Within PET-OMat-S (machine-learned potential), W2N (I4_1/amd, No. 141) (in the unit cell of Ti2N) is found to have a lowest Γ-point phonon frequency excluding acoustic modes (imaginary reported as negative) of -299.4 cm-1.

Within PBE, MoWSi4 (Cmmm, No. 65) is found to have a lattice constant a of 4.558 Å, a unit-cell parameter b of 7.871 Å and a c-axis lattice parameter of 4.560 Å.

Within PBEsol, Ga3NP2 (I-4m2, No. 119) (+1.5% isotropic strain within the (001) plane) (remark: without LO-TO splitting) is found to have a highest optical phonon frequency at Γ of 464 cm-1.

Within HSE06, ZnThSbP (P3m1, No. 156) is found to have an optical dielectric constant of 13.41, a lowest optical phonon frequency ω_opt(Γ) of 65 cm-1 and a wavenumber of the highest vibrational mode at the Brillouin zone center with TO–LO splitting of 335 cm-1.